First-principles data

Crystal; Space group; Method; Remark; Result
RuTi2; P-3m1; r2SCAN meta-GGA; another spin order may be lower; net moment 1.25 μB/formula unit
CrN2W; P3m1; DFT (PBE); another spin order may be lower; total magnetization 1.71 μB per formula unit